Simulation summary

Cr3Si-type Mo$_{3}$Al, Mo 3d core-level photoemission, reference: molybdenum, in space group 229; r2SCAN; binding energy E$_{B}$ (E$_{F}$ = 0) 227.49 eV; BE shift -0.41 eV; initial-state core-level shift -0.34 eV; final-state part of the XPS binding energy shift -0.07 eV
AlB2-type yttrium diboride, B 1s core-level photoemission, reference: ZrB2, in space group 191; r2SCAN; binding energy E$_{B}$ (E$_{F}$ = 0) 186.65 eV; BE shift -1.25 eV; initial-state core-level shift -0.98 eV; final-state part of the XPS binding energy shift -0.26 eV
calcium palladium phosphide CaPd$_{2}$P$_{2}$ (I4/mmm, tetragonal), P 2p3/2 core-level photoemission; HSE06; binding energy E$_{B}$ (E$_{F}$ = 0) 129.32 eV